We ran SevenNet-0 (machine-learned potential) on the Ni-Au-Sn compound NiAuSn (space group I4/mmm) ([100] axis strained uniaxially by +1.5%) (remark: without LO-TO splitting) and found that its highest-frequency Γ mode without LO–TO splitting is 182 cm^-1.